Simulation summary

trigonal Hf1 S6 Sn1 Zr1 (P312, #149) by rVV10 → elastic tensor component C33 36.76 GPa, elastic tensor component C44 8.27 GPa, isotropic Poisson ratio (VRH) 0.269
cubic At6 Ce1 Na1 Rb2 (Fm-3m, #225) by r²SCAN+rVV10 → magnetisation μ0M 0.023 T
BaPt2Ge2 (C2/m) by DFT (r2SCAN) → elastic constant C46 0.3 GPa
tetragonal B2 Cr1 Mn5 Ti2 (P4/mbm, #127) by DFT (r2SCAN) → elastic constant C11 291 GPa, elastic constant C12 62.8 GPa, elastic constant C13 82.7 GPa, elastic constant C33 195 GPa, elastic constant C44 139 GPa, elastic constant C66 136 GPa
hexagonal Hf2 P1 Sn1 (P63/mmc, #194) by DFT (r2SCAN) → Hf 5d partial density of states at the Fermi level per eV per Hf atom 0.97, Sn 5s partial density of states at the Fermi level per eV per Sn atom 0.042, Sn 5p partial density of states at the Fermi level per eV per Sn atom 0.61, P 3p partial density of states at the Fermi level per eV per P atom 0.096
ScBiSe (P4/nmm) by N12 → density of states within about 0.4 eV of the Fermi energy 0.478 states/eV per atom
tetragonal Ba1 Ge1 Mn1 (P4/nmm, #129), biaxial ε∥ = -2%, (100) plane by DFT (PBEsol) (remark: doubtful: this method may have relaxed the cell to another structure than the given one; without LO-TO splitting) → highest-frequency Γ mode without LO–TO splitting 280 1/cm
tetragonal Bi2 Ga1 La1 (P4/mmm, #123) by r²SCAN+rVV10 → occupation n_5d per La atom 2.2, occupation n_4f per La atom 0.2, centroid of the occupied La 4f PDOS (EF = 0) -1.26 eV, occupation n_4s per Ga atom 1.5, centroid of the occupied Ga 4s PDOS (EF = 0) -5.53 eV, occupation n_4p per Ga atom 1.7